Calculated properties

When electrons in zircon lutetium vanadate is calculated with r²SCAN with spin–orbit coupling, the 900 K Seebeck coefficient when doped to 1e+18 carriers per cubic centimeter is -664 μV/K, the 900 K Seebeck coefficient when doped to 1e+19 carriers per cubic centimeter is -466 μV/K, the 900 K Seebeck coefficient when doped to 1e+20 carriers per cubic centimeter is -272 μV/K and the 900 K Seebeck coefficient when doped to 1e+21 carriers per cubic centimeter is -106 μV/K.
When electrons in Sb2TeSe2 [#160] is calculated with HSE06 with spin–orbit coupling, the 900 K Seebeck coefficient when doped to 1e+19 carriers per cubic centimeter is -194 μV/K and the 900 K Seebeck coefficient when doped to 1e+20 carriers per cubic centimeter is -157 μV/K.
We ran HSE06 with spin–orbit coupling on holes in Ba2WO5 [#62] (remark: The holes are so heavy that they may hop rather than move in bands, which the calculation assumes) and found that its 900 K Seebeck coefficient when doped to 1e+18 carriers per cubic centimeter is 843 μV/K, its 900 K Seebeck coefficient when doped to 1e+19 carriers per cubic centimeter is 645 μV/K, its 900 K Seebeck coefficient when doped to 1e+20 carriers per cubic centimeter is 447 μV/K and its 900 K Seebeck coefficient when doped to 1e+21 carriers per cubic centimeter is 248 μV/K.
We ran HSE06 with spin–orbit coupling on electrons in Ge3(PO4)F3 [P1] and found that its 900 K Seebeck coefficient when doped to 1e+18 carriers per cubic centimeter is -761 μV/K, its 900 K Seebeck coefficient when doped to 1e+19 carriers per cubic centimeter is -563 μV/K, its 900 K Seebeck coefficient when doped to 1e+20 carriers per cubic centimeter is -365 μV/K and its 900 K Seebeck coefficient when doped to 1e+21 carriers per cubic centimeter is -173 μV/K.